DFT results

[r2SCAN meta-GGA] Sr3Sc2O6 (space group I4/mmm), +1.2% biaxial strain in the (001) plane: out-of-plane strain ε_⊥ for the (001) orientation = -0.784 %
[r2SCAN meta-GGA] V2W3Cr (space group Cmmm): DOS at the Fermi level (SOC included) = 0.45 per eV per atom, cohesion energy calculated with SO coupling = 5.93 eV/atom
[HSE06 hybrid DFT] MnInSn (space group Pmmm): density of electronic states g(E) within roughly 0.4 eV on either side of the Fermi level = 0.403 states/eV per atom, highest spin moment of any atom = 4.268 Bohr magnetons
[MACE-MPA-0 (machine-learned potential)] LaAgSb2 (100) surface (space group P4/nmm), 6.6 Å thick film: surface energy γ = 0.88 J m⁻²
[r2SCAN meta-GGA] BaSr2In4 (space group Immm): PDOS(E_F) of barium 5d orbitals per eV per atom of Ba = 0.52, PDOS(E_F) of strontium 4d orbitals per eV per atom of Sr = 0.40, PDOS(E_F) of indium 5s orbitals per eV per atom of In = 0.021, PDOS(E_F) of indium 5p orbitals per eV per atom of In = 0.46
[r2SCAN+rVV10 with HSE06 band edges] Y3Al5O12 (110)/SrHfO3 (001) junction: valence band offset ΔE_v (positive if lower in SrHfO3) = -0.82 eV, conduction band offset ΔE_c (positive if lower in SrHfO3) = -0.32 eV
[r2SCAN meta-GGA] CaCu4In (space group F-43m): minimum optical phonon frequency ω_min at the Γ point (imaginary modes negative) = 104.9 cm^-1
[evGW0@PBEsol] ZrTiSe2H2Br2 (space group R3m): theoretical smallest direct gap = 2.778 eV
[r2SCAN+rVV10] Ti3IrSe8 (space group R-3m): plasma energy ħω_p = 2.70 eV, √⟨v_F²⟩ = 4.30 ×10⁵ m/s, product of resistivity and mean free path = 29.5 ×10⁻¹⁶ Ω m², lowest plasma frequency ω_p = 0.23 eV, maximum plasma energy ħω_p = 3.30 eV, ρ × λ (best axis) = 19.7 ×10⁻¹⁶ Ω m²
[r2SCAN meta-GGA] Ti3Ga0.25Ge0.75C2 (space group P6_3/mmc), random alloy: formation energy = -0.95 eV/atom
[r2SCAN meta-GGA] TiPd3Au (space group P-1): avg. Bader vol. (Ti) = 9.7 Å³, avg. Bader vol. (Pd) = 16.2 Å³, avg. Bader vol. (Au) = 18.7 Å³
[r2SCAN+rVV10] Sr2PdAs2 (space group C2/m): imaginary part of the dielectric constant due to interband transitions at 3 eV = 8.8, imaginary part of the dielectric constant due to interband transitions at 5 eV = 6.0
[r2SCAN with HSE06 band edges] ErMoO4Cl (space group C2/m), molybdenum-on-erbium antisite defect: ZPL position for electron capture by a center of charge +1 = 1.97 eV, E_rel (e⁻ capture at q = +1) = 0.60 eV, mean phonon energy of the q → q − 1 electron-capture transition with q = +1 = 81 meV, lower bound on the HR factor for electron capture at charge +1 = 7.4, classical barrier height E_b for radiationless electron capture at defect charge +1 = 0.79 eV, peak emission energy E_em for electron capture at charge +1 (if radiative) = 1.37 eV
[r2SCAN+rVV10] Ca6S5 (space group C2/m), temp. 600 K: cubic anharmonic force as a percentage of the harmonic force at classical thermal displacements = 25, percentage share of four-phonon interactions in the scattering of heat-conducting phonons = 17
[r2SCAN+rVV10 with HSE06 band edges] In4As3P (space group P-43m), cerium replacing indium: N_unpaired (q = 0) = 1
[r2SCAN+rVV10] C5H9N3O2 (space group P2_1/c): electron density-of-states effective mass = 3.5 mₑ, conduction band effective density of states N_c at 300 K = 1.6e+20 cm⁻³, energy separation between the two lowest conduction bands = 0.00 eV, hole eff. mass = 44 mₑ, hole DOS effective mass = 26 mₑ, effective density of states in the valence band at 300 K = 3.3e+21 cm⁻³